Simulation summary

1. CaAg2HfO4 (Pbcm): DFT (r2SCAN) calculated smallest direct band-gap energy Eg,dir 2.54 eV
2. film of orthorhombic LaYO3(001) on SiC(110) [F-43m]: r²SCAN+rVV10 ideal work of separation 2.42 J m-2, d_min (film–substrate) 1.66 Å, interface dipole -2.28 eV
3. Al3GaN4 (Pm), nitrogen-on-gallium antisite, under the most favorable growth conditions for the defect: r²SCAN with HSE06 band edges energy of formation for net charge +2 with the electron chemical potential at the VBM 5.72 eV, energy of formation for net charge +1 with the electron chemical potential at the VBM 6.77 eV, energy of formation for net charge 0 with the electron chemical potential at the VBM 9.15 eV, energy of formation for net charge -1 with the electron chemical potential at the VBM 11.69 eV, energy of formation for net charge -2 with the electron chemical potential at the VBM 15.32 eV, energy of formation for net charge -3 with the electron chemical potential at the VBM 19.35 eV
4. In2O3-HfO2-ZnO-SnO2 glass (32 mol% HfO2, 18.7 mol% ZnO and 16 mol% SnO2, balance In2O3): r²SCAN with HSE06's shift (remark: a learned potential made the glass) n(633 nm) 2.075
5. K4H4TeS3 (P1): DFT (r2SCAN) lowest Γ-point phonon frequency excluding acoustic modes (imaginary reported as negative) 41.31 cm⁻¹, average high-frequency dielectric constant 3.436, mean long-wavelength refractive index 1.853
6. IrRuLi4O6 (C2): DFT (r2SCAN) E_f -1.6 eV/atom
7. IrNb3P6O24 (R3): DFT (r2SCAN) B/G 1.47, longitudinal sound velocity vL 5.72 km/s, transverse sound velocity 3.42 km/s, mean sound velocity vm 3.78 km/s, Debye temperature (ΘD) 467 K, theoretical minimum κL 1.2 W/m·K
8. RbGdTeS (R3m): r²SCAN+rVV10 total magnetic moment per atom 0.0 μB/atom
9. CrIn2PbF8 (P-1): r²SCAN+U hole effective mass mh* at 2° from [001] 15 m₀, hole mass 8° off [110] 30 m₀, hole mass 4° off [1−10] 41 m₀
10. film of orthorhombic Na2PtO2(001) on orthorhombic LaCrO3(100): r²SCAN+rVV10 ideal work of separation 1.13 J m-2, d_min (film–substrate) 2.13 Å, interface dipole -2.23 eV
11. Ba3CuU2S9 (Cm): r²SCAN+rVV10 E_hull 47 meV atom⁻¹, cohesive energy 5.14 eV/atom, mass density 5.42 g/cm³, ΔEf with SOC -1.787 eV/atom
12. CoFeTi4 (Cmmm): DFT (r2SCAN) calculated band gap 0.0 eV
13. HfO2-Y2O3 glass (31.6 mol% Y2O3, balance HfO2): r²SCAN+rVV10 (remark: a learned potential made the glass) mean Born charge of Hf 4.81 e, mean Born charge of O -2.47 e, mean Born charge of Y 3.85 e
14. LiSrRhF6 (P312): r²SCAN+SOC spin-orbit split-off energy 0.24 eV, valence-band spin splitting 37 meV, SOC-induced conduction-band spin splitting 15 meV
15. Bi5La4Sr (Immm): r²SCAN+rVV10 ħω_p (intraband, unscreened) 2.20 eV, lowest principal unscreened plasma frequency 1.85 eV, lowest plasmon energy 9.37 eV, total solar absorptance of an opaque surface 63 %, daylight transmittance of a 10 nm film 47 %, hyperbolic spectral bandwidth Δ(ħω) 0.00 eV
16. olivine iron thiogermanate, at a temperature of 300 K: DFT (r2SCAN) heat-carrier mean free path (median) 23 nm, median speed of heat-carrying phonons 2.7 km/s, median lifetime of heat-carrying phonons 7.0 ps
17. Li2NaBP2O8 (P-1): DFT (r2SCAN) mean Na Bader volume 8.6 Å^3, mean Li Bader volume 3.1 Å^3, mean B Bader volume 1.1 Å^3, mean P Bader volume 2.8 Å^3, mean O Bader volume 15.7 Å^3
18. Pt3Au12Ag (P4/mmm), Ga substituting for Au (site 4 of 5), 1 in 24: SG4 N(E) within ~0.4 eV of EF 0.317 states/eV per atom
19. LaCeHgO2 (I4mm): DFT (r2SCAN) ħω_p (intraband, unscreened) 3.07 eV, lowest principal unscreened plasma frequency 1.68 eV, lowest plasmon energy 12.82 eV, total solar absorptance of an opaque surface 57 %, daylight transmittance of a 10 nm film 69 %, hyperbolic spectral bandwidth Δ(ħω) 0.05 eV
20. MoW2NbTe8 (P3m1): rVV10 volume per atom 27 Å^3/atom
21. Al3Pt2Ru (P4/mmm): DFT (r2SCAN) mean Ru Bader volume 22.3 Å^3, mean Pt Bader volume 23.3 Å^3, mean Al Bader volume 4.9 Å^3
22. orthorhombic silicon diphosphide (Pbam), carbon substitutional on phosphorus, Wyck. 4h, x/a = 0.04, y/b = 0.88, z/c = 0.5, allowed chemical potentials that minimize the defect's E_f: r²SCAN+rVV10 with HSE06 band edges energy of formation for net charge +1 with the electron chemical potential at the VBM 2.57 eV, energy of formation for net charge 0 with the electron chemical potential at the VBM 1.95 eV, energy of formation for net charge -1 with the electron chemical potential at the VBM 2.66 eV
23. In(101)/W-terminated WC(0001) interface: r²SCAN+rVV10 ideal work of separation 2.85 J m-2, work of adhesion Wad (at most 2γ_metal) 1.03 J m-2, contact angle θ 0 degrees, interfacial distance 2.44 Å
24. Ag2CdGeS4 (Pmn21), Cd 3d core level, reference: cadmium, in space group 194: DFT (r2SCAN) EB measured from E_VBM 404.79 eV, XPS binding energy shift -0.41 eV, initial-state BE shift -1.49 eV, screening contribution to the core-level shift 1.08 eV
25. MnNa2Si2O6 (Pnnm): hybrid DFT (HSE06) calculated smallest direct band-gap energy Eg,dir 3.66 eV
26. amorphous Fe60B29C6Ta5: DFT (r2SCAN) (remark: a learned potential made the glass) ρ 7.856 g/cm³, per-atom formation energy -0.002 eV/atom
27. Ni3Ta (P63/mmc): DFT-LDA calculated band gap 0.0 eV
28. Ba2PtCmO6 (Fm-3m): DFT (r2SCAN) volume per atom 15 Å^3/atom
29. IrRuNb14 (Cmmm): DFT (r2SCAN) optical absorption per unit volume of a small spherical particle in water between 400 and 700 nm 12 μm²/μm³, optical absorption per unit volume of a small spherical particle in water between 700 and 1350 nm 3.3 μm²/μm³
30. Al2Ga2In3As7 (P1), neutral indium vacancy defect (site 1 of 3), 28-atom simulation cell: PBEsol+D3 calculated largest spacing between adjacent energy levels near the Fermi level 0.363 eV, calculated HOMO-LUMO energy gap ΔEHL 0.000 eV
31. cubic MnS(100)/anti-Ruddlesden-Popper Ca4P2O(001): r²SCAN+rVV10 with HSE06 band edges valence-band edge of MnS above that of Ca4P2O -0.43 eV, conduction-band edge of MnS above that of Ca4P2O 0.35 eV
32. AlTlSiO4 (Pnma): DFT (r2SCAN) G 34 GPa, elastic modulus (E) 87 GPa